Calculated properties

Formula & Symmetry & Theory & Calculated band gap, with any spin-orbit shift, less the depth of the self-trapped hole's level [eV] \\
\hline
Ba$_{4}$Ce$_{4}$O$_{11}$(O$_{2}$) & #6 & derived from HSE06, and from the study of self-trapping (r2SCAN, with the carrier's self-interaction removed), with any spin-orbit correction & 2.20 \\
Na6LiAl3Ge2O12 & Pc & derived from HSE06, and from the study of self-trapping (r2SCAN, with the carrier's self-interaction removed), with any spin-orbit correction & 2.21 \\